Simulation summary

Calculations on TiPt8 on top of GaN (10-10) with r2SCAN with HSE06 band edges (remark: this method failed its lab check) yield an electron barrier of 1.07 eV and a hole barrier of 2.09 eV.
Experiment gives Au on HfO2 a Schottky barrier for electrons of 3.7 eV (ALD film on (100) Si, internal photoemission). Calculations on Au(111) on HfO2(−111) (baddeleyite structure) with r2SCAN+rVV10 with HSE06 band edges yield an electron barrier of 2.43 eV.